crystal, symmetry, method, remark, result
magnesium zinc sulfide (MgZn4S5), P3m1, DFT-r2SCAN, signs depend on the cell's orientation, Pockels tensor component r33 (electronic part) 1.06 pm/V; Pockels tensor component r13 (electronic part) -0.51 pm/V; Pockels tensor component r51 (electronic part) -0.51 pm/V; Pockels tensor component r22 (electronic part) 0.26 pm/V
quartz-type BAsO4, P3121, DFT-r2SCAN, signs depend on the cell's orientation, Pockels tensor component r11 (electronic part) -0.84 pm/V; Pockels tensor component r41 (electronic part) 0.00 pm/V
Cd2TeS, I-42d, r2SCAN and r2SCAN+rVV10, signs depend on the cell's orientation, Pockels tensor component r41 (electronic part) 3.16 pm/V; Pockels tensor component r63 (electronic part) 3.20 pm/V
Na2C2O4N8·3H2O, C2, DFT-r2SCAN, signs depend on the cell's orientation, Pockels tensor component r41 (electronic part) 0.65 pm/V; Pockels tensor component r52 (electronic part) 0.48 pm/V; Pockels tensor component r61 (electronic part) -0.94 pm/V; Pockels tensor component r43 (electronic part) 0.11 pm/V; Pockels tensor component r22 (electronic part) 1.43 pm/V; Pockels tensor component r63 (electronic part) 0.58 pm/V